crystal, symmetry, functional, remark, result
RhCuZnGa, Pmmm, r2SCAN, -, bulk elastic modulus 168 GPa
AgCuCdSiTe4, I-4, r²SCAN+rVV10, -, atomic volume 29.2 Å3/atom
TiTe, I41md, r2SCAN, -, real part of the dielectric function at 633 nm 7.7; imaginary relative permittivity (2nk) at 633 nm 12
non-crystalline Se0.53Sb0.33Ge0.14, -, r²SCAN+rVV10, a learned potential made the glass, mass per unit volume 5.06 g/cm^3
cubic LaS(100) grown on orthorhombic Ru2Si(001), -, r²SCAN+rVV10, -, ideal work of separation 2.44 J/m2; shortest distance across the interface 2.41 Å; work function of the film minus that of the substrate -2.62 eV
YZn2SbO6, R3, PBEsol, -, lowest zone-centre optic mode frequency (negative when imaginary) 83.64 cm-1; ⟨ε∞⟩ 4.496; directionally averaged long-wavelength refractive index 2.120; optical birefringence (extraordinary minus ordinary) -0.038
ErNiGa, Pnma, r2SCAN, "metallic, and in good metals electrons carry most of the heat", electronic thermal conductivity from the Wiedemann–Franz law at 300 K 17 W/(m K); B/G ratio 3.36; longitudinal elastic wave velocity (vl) 3.92 km/s; shear wave velocity 1.81 km/s; mean sound velocity vm 2.04 km/s; θ_Debye 235 K; minimum lattice contribution to the thermal conductivity 0.63 W/(m K)
Co2CuGe2, Pmma, r2SCAN, -, fractional change in magnetic moment per fractional change in volume 3.50; bulk modulus under hydrostatic loading 173 GPa